DFT results

crystal	space group	method	result
BiPt2O4	I41/a	r²SCAN	unit cell volume (28 atoms) 356.7 Å³
NbZr3C4	R-3m	r²SCAN+rVV10	volume of the unit cell (hexagonal axes) 300.0 Å³; number of atoms in the cell 24
Fe24AsSe3S20	Cmm2	r²SCAN	unit cell volume (96 atoms) 1919 Å³; volume per atom 19.99 Å³
Zn3Cd2S4Se	I-4m2	DFT-LDA	cell volume (20 atoms) 424.9 Å³
Zr3Si3N8	R-3m	r²SCAN	volume of the unit cell (hexagonal axes, 42 atoms) 458.1 Å³; volume per atom 10.91 Å³
CuInO	P4_322	GGA-PBEsol	cell volume (12 atoms) 213.3 Å³
MnGe2Se4	Pnma	r²SCAN	unit cell volume 714.0 Å³; number of formula units Z 4; volume per atom 25.50 Å³
MoPt	Pmma	r²SCANh	conventional cell volume (4 atoms) 59.92 Å³
V2Se3S	P-6m2	r²SCAN+rVV10	unit-cell volume 238.1 Å³; number of formula units Z 2
PbPd4Sc2Ge	P4/mmm	r²SCAN	volume of the conventional unit cell 137.0 Å³; number of formula units Z 1
Sr5CaMg2Ag4	I4/mmm	GGA-PBEsol	unit cell volume 715.1 Å³; number of formula units Z 2
In4PN3	P-43m	revTPSS	unit cell volume (Z = 1) 144.8 Å³; volume per atom 18.10 Å³
Li4Ba2SrCaBi4	C2/m	LC-ωPBE	cell volume V 708.8 Å³; number of formula units Z 2
Cs3Sb	Pm-3m	GGA-PBE	cell volume V (4 atoms) 441.0 Å³
Al2RhRu	P4/mmm	r²SCAN	conventional cell volume (Z = 1) 53.27 Å³; volume per atom 13.32 Å³
Sr5Mn2BiO10	I4/mmm	PBE+U	conventional cell volume 526.3 Å³; number of atoms in the cell 36